First-principles data

CaAuGa2Al (#44) was studied in r2SCAN, where its second-order elastic constant C44 equals 40.9 GPa, its second-order elastic constant C55 equals 39.2 GPa and its second-order elastic constant C66 equals 38.7 GPa.

Within r2SCAN+rVV10, Cs2ReI6 (Fm-3m) is found to have a Cs 5p electron count per atom (filled states) of 6.0, an occupied Cs 5p band centre relative to the VBM of -7.49 eV, a Re 5d electron count per atom (filled states) of 5.6, an occupied Re 5d band centre relative to the VBM of -2.62 eV, an I 5p electron count per atom (filled states) of 5.4 and an occupied I 5p band centre relative to the VBM of -1.66 eV.

Within r2SCAN, CaIrPtGa2 (#129) is found to have a shortest Ir–Ga distance of 2.45 Å, a shortest Pt–Ga distance of 2.53 Å and a shortest Ca–Ir distance of 3.16 Å.

Within HSE06, CsNaTlSb (#160) is found to have a calculated band gap of 1.07 eV.

Al10Si2O19 (#6) was studied in r2SCAN, where its wavenumber of the highest-lying longitudinal polar phonon equals 1260 cm⁻¹.

RhPd2Sb4 (#12) was studied in r2SCAN, where its N(EF) with SOC equals 0.37 per eV per atom.

TiAl3-type Pd3In (#139) (at p = 2.5 GPa) was studied in HSE06, where its calculated band gap equals 0.00 eV.

Within r2SCAN+rVV10, CoMnS2 (#115) is found to have a heat of formation of -0.64 eV/atom.